BiInTe2 (space group R3m, #160), at T = 300 K | r2SCAN+rVV10 | third-order force as a percentage of the second-order force for classical thermal displacements: 27 | percent 4-phonon contribution to τ⁻¹ of heat-carrying phonons: 18 | wave-like tunneling share of κL in percent: 16
Ca4F5N (space group Immm, #71), at T = 300 K | r2SCAN meta-GGA | third-order force as a percentage of the second-order force for classical thermal displacements: 19 | percent 4-phonon contribution to τ⁻¹ of heat-carrying phonons: 12 | wave-like tunneling share of κL in percent: 10
F6HfNi (space group R-3, #148), at T = 600 K | r2SCAN+U | third-order force as a percentage of the second-order force for classical thermal displacements: 28 | percent 4-phonon contribution to τ⁻¹ of heat-carrying phonons: 25 | wave-like tunneling share of κL in percent: 22
La2Ti2O5Se2 (space group C2/m), at 300 K | r2SCAN meta-GGA | third-order force as a percentage of the second-order force for classical thermal displacements: 16 | percent 4-phonon contribution to τ⁻¹ of heat-carrying phonons: 13 | wave-like tunneling share of κL in percent: 11
O2SnZn (space group C2/m, #12), at T = 300 K | r2SCAN meta-GGA | third-order force as a percentage of the second-order force for classical thermal displacements: 20 | percent 4-phonon contribution to τ⁻¹ of heat-carrying phonons: 24 | wave-like tunneling share of κL in percent: 16
BaGeSe4Zn (space group Ama2, #40), at T = 300 K | r2SCAN+rVV10 | third-order force as a percentage of the second-order force for classical thermal displacements: 19 | percent 4-phonon contribution to τ⁻¹ of heat-carrying phonons: 7 | wave-like tunneling share of κL in percent: 5
O4PtSn (space group I4_1md, #109), at T = 300 K | r2SCAN meta-GGA | third-order force as a percentage of the second-order force for classical thermal displacements: 13 | percent 4-phonon contribution to τ⁻¹ of heat-carrying phonons: 16 | wave-like tunneling share of κL in percent: 2
kotoite-type magnesium orthoborate, at T = 600 K | r2SCAN meta-GGA | third-order force as a percentage of the second-order force for classical thermal displacements: 19 | percent 4-phonon contribution to τ⁻¹ of heat-carrying phonons: 10 | wave-like tunneling share of κL in percent: 13
Mg2Sb2Zn (space group Ibam, #72), at T = 300 K | r2SCAN meta-GGA | third-order force as a percentage of the second-order force for classical thermal displacements: 26 | percent 4-phonon contribution to τ⁻¹ of heat-carrying phonons: 14 | wave-like tunneling share of κL in percent: 15
CoTaTe2 (space group P3m1, #156), at T = 300 K | r2SCAN+rVV10 | third-order force as a percentage of the second-order force for classical thermal displacements: 16 | percent 4-phonon contribution to τ⁻¹ of heat-carrying phonons: 3 | wave-like tunneling share of κL in percent: 0.00
BaEu2O5Pt (space group P-4b2, #117), at T = 300 K | r2SCAN meta-GGA | third-order force as a percentage of the second-order force for classical thermal displacements: 17 | percent 4-phonon contribution to τ⁻¹ of heat-carrying phonons: 11 | wave-like tunneling share of κL in percent: 21
BiIn2IrO8 (space group Cmmm, #65), at T = 600 K | r2SCAN meta-GGA | third-order force as a percentage of the second-order force for classical thermal displacements: 20 | percent 4-phonon contribution to τ⁻¹ of heat-carrying phonons: 16 | wave-like tunneling share of κL in percent: 6
o-B12C2Mg, at T = 600 K | r2SCAN meta-GGA | third-order force as a percentage of the second-order force for classical thermal displacements: 16 | percent 4-phonon contribution to τ⁻¹ of heat-carrying phonons: 10 | wave-like tunneling share of κL in percent: 7
Cl3CrRb (space group C2/c, #15), at T = 300 K | r2SCAN+U+rVV10 | third-order force as a percentage of the second-order force for classical thermal displacements: 24 | percent 4-phonon contribution to τ⁻¹ of heat-carrying phonons: 17 | wave-like tunneling share of κL in percent: 37
B2BaO6Pt (space group R-3, #148), at T = 300 K | r2SCAN meta-GGA | third-order force as a percentage of the second-order force for classical thermal displacements: 14 | percent 4-phonon contribution to τ⁻¹ of heat-carrying phonons: 8 | wave-like tunneling share of κL in percent: 3
AlHSiSr (space group P3m1, #156), at T = 600 K | r2SCAN meta-GGA | third-order force as a percentage of the second-order force for classical thermal displacements: 27 | percent 4-phonon contribution to τ⁻¹ of heat-carrying phonons: 14 | wave-like tunneling share of κL in percent: 2